HfRhPt [P63/mmc] by r2SCAN -> volume-normalized absorption cross section of a small nanosphere in water (400–700 nm) 9.6 μm²/μm³, volume-normalized absorption cross section of a small nanosphere in water (700–1350 nm) 5.7 μm²/μm³
Ni12AlAs3 [P4/mmm] by r2SCAN -> volume-normalized absorption cross section of a small nanosphere in water (400–700 nm) 18 μm²/μm³, volume-normalized absorption cross section of a small nanosphere in water (700–1350 nm) 2.3 μm²/μm³
HfPd9Cu2 [P4/mmm] by r2SCAN -> volume-normalized absorption cross section of a small nanosphere in water (400–700 nm) 16 μm²/μm³, volume-normalized absorption cross section of a small nanosphere in water (700–1350 nm) 4.3 μm²/μm³
FeSi-type chromium monosilicide by r2SCAN -> volume-normalized absorption cross section of a small nanosphere in water (400–700 nm) 11 μm²/μm³, volume-normalized absorption cross section of a small nanosphere in water (700–1350 nm) 4.4 μm²/μm³
Ni2CoAl [F-43m] by r2SCAN -> volume-normalized absorption cross section of a small nanosphere in water (400–700 nm) 21 μm²/μm³, volume-normalized absorption cross section of a small nanosphere in water (700–1350 nm) 5.7 μm²/μm³
LaAgGa [Pmma] by r2SCAN -> volume-normalized absorption cross section of a small nanosphere in water (400–700 nm) 20 μm²/μm³, volume-normalized absorption cross section of a small nanosphere in water (700–1350 nm) 7.4 μm²/μm³
YIr4Si2 [P42/mnm] by r2SCAN -> volume-normalized absorption cross section of a small nanosphere in water (400–700 nm) 11 μm²/μm³, volume-normalized absorption cross section of a small nanosphere in water (700–1350 nm) 4.4 μm²/μm³
CaTa2Ru3 [P4/mmm] by r2SCAN -> volume-normalized absorption cross section of a small nanosphere in water (400–700 nm) 9.8 μm²/μm³, volume-normalized absorption cross section of a small nanosphere in water (700–1350 nm) 3.8 μm²/μm³
ThMgIr4 [F-43m] by r2SCAN -> volume-normalized absorption cross section of a small nanosphere in water (400–700 nm) 15 μm²/μm³, volume-normalized absorption cross section of a small nanosphere in water (700–1350 nm) 3.6 μm²/μm³
CsCl-type VMn by r2SCAN -> volume-normalized absorption cross section of a small nanosphere in water (400–700 nm) 9.5 μm²/μm³, volume-normalized absorption cross section of a small nanosphere in water (700–1350 nm) 5.7 μm²/μm³
Zr2Co6C [Fm-3m] by r2SCAN -> volume-normalized absorption cross section of a small nanosphere in water (400–700 nm) 8.0 μm²/μm³, volume-normalized absorption cross section of a small nanosphere in water (700–1350 nm) 2.9 μm²/μm³
Y3Zr3NbN8 [R-3m] by r2SCAN -> volume-normalized absorption cross section of a small nanosphere in water (400–700 nm) 6.5 μm²/μm³, volume-normalized absorption cross section of a small nanosphere in water (700–1350 nm) 26 μm²/μm³
KMo3Se3 [P63/m] by r2SCAN -> volume-normalized absorption cross section of a small nanosphere in water (400–700 nm) 5.6 μm²/μm³, volume-normalized absorption cross section of a small nanosphere in water (700–1350 nm) 1.0 μm²/μm³
HfIn [P4/mmm] by r2SCAN -> volume-normalized absorption cross section of a small nanosphere in water (400–700 nm) 14 μm²/μm³, volume-normalized absorption cross section of a small nanosphere in water (700–1350 nm) 7.0 μm²/μm³
MgMnGa2 [P4/mmm] by r2SCAN -> volume-normalized absorption cross section of a small nanosphere in water (400–700 nm) 11 μm²/μm³, volume-normalized absorption cross section of a small nanosphere in water (700–1350 nm) 3.8 μm²/μm³
CaAg2 [Fd-3m] by r2SCAN -> volume-normalized absorption cross section of a small nanosphere in water (400–700 nm) 61 μm²/μm³, volume-normalized absorption cross section of a small nanosphere in water (700–1350 nm) 1.9 μm²/μm³
BaPtAg [P-6m2] by r2SCAN -> volume-normalized absorption cross section of a small nanosphere in water (400–700 nm) 16 μm²/μm³, volume-normalized absorption cross section of a small nanosphere in water (700–1350 nm) 7.3 μm²/μm³
Gd2TcGa6 [Fm-3m] by r2SCAN -> volume-normalized absorption cross section of a small nanosphere in water (400–700 nm) 11 μm²/μm³, volume-normalized absorption cross section of a small nanosphere in water (700–1350 nm) 6.9 μm²/μm³
Sr3Au4In [Immm] by r2SCAN -> volume-normalized absorption cross section of a small nanosphere in water (400–700 nm) 28 μm²/μm³, volume-normalized absorption cross section of a small nanosphere in water (700–1350 nm) 10 μm²/μm³
HfCuGe [P63/mmc] by r2SCAN -> volume-normalized absorption cross section of a small nanosphere in water (400–700 nm) 14 μm²/μm³, volume-normalized absorption cross section of a small nanosphere in water (700–1350 nm) 4.5 μm²/μm³
Nb5Pt [Cmmm] by r2SCAN -> volume-normalized absorption cross section of a small nanosphere in water (400–700 nm) 11 μm²/μm³, volume-normalized absorption cross section of a small nanosphere in water (700–1350 nm) 2.8 μm²/μm³
Ca2Au9Ga3 [C222] by r2SCAN -> volume-normalized absorption cross section of a small nanosphere in water (400–700 nm) 21 μm²/μm³, volume-normalized absorption cross section of a small nanosphere in water (700–1350 nm) 3.3 μm²/μm³
Ta2W [P-3m1] by r2SCAN -> volume-normalized absorption cross section of a small nanosphere in water (400–700 nm) 13 μm²/μm³, volume-normalized absorption cross section of a small nanosphere in water (700–1350 nm) 5.7 μm²/μm³
CrRh2Zn [P4/mmm] by r2SCAN -> volume-normalized absorption cross section of a small nanosphere in water (400–700 nm) 12 μm²/μm³, volume-normalized absorption cross section of a small nanosphere in water (700–1350 nm) 3.4 μm²/μm³
InGa4 [I4/mmm] by r2SCAN -> volume-normalized absorption cross section of a small nanosphere in water (400–700 nm) 5.3 μm²/μm³, volume-normalized absorption cross section of a small nanosphere in water (700–1350 nm) 1.9 μm²/μm³
LuAu4 [I4/m] by r2SCAN -> volume-normalized absorption cross section of a small nanosphere in water (400–700 nm) 17 μm²/μm³, volume-normalized absorption cross section of a small nanosphere in water (700–1350 nm) 4.2 μm²/μm³
Y2PtAu3Ga4 [P-4m2] by r2SCAN -> volume-normalized absorption cross section of a small nanosphere in water (400–700 nm) 22 μm²/μm³, volume-normalized absorption cross section of a small nanosphere in water (700–1350 nm) 5.6 μm²/μm³
BaMgPtGe2 [I-4m2] by r2SCAN -> volume-normalized absorption cross section of a small nanosphere in water (400–700 nm) 18 μm²/μm³, volume-normalized absorption cross section of a small nanosphere in water (700–1350 nm) 9.9 μm²/μm³
La2AgAuGe2 [P3m1] by r2SCAN -> volume-normalized absorption cross section of a small nanosphere in water (400–700 nm) 16 μm²/μm³, volume-normalized absorption cross section of a small nanosphere in water (700–1350 nm) 2.6 μm²/μm³
Sc4AuAlC2 [P-6m2] by r2SCAN -> volume-normalized absorption cross section of a small nanosphere in water (400–700 nm) 18 μm²/μm³, volume-normalized absorption cross section of a small nanosphere in water (700–1350 nm) 7.6 μm²/μm³
AcOsAl4Si2 [P4/mmm] by r2SCAN -> volume-normalized absorption cross section of a small nanosphere in water (400–700 nm) 12 μm²/μm³, volume-normalized absorption cross section of a small nanosphere in water (700–1350 nm) 5.6 μm²/μm³
ScZrCoRu [F-43m] by r2SCAN -> volume-normalized absorption cross section of a small nanosphere in water (400–700 nm) 11 μm²/μm³, volume-normalized absorption cross section of a small nanosphere in water (700–1350 nm) 5.1 μm²/μm³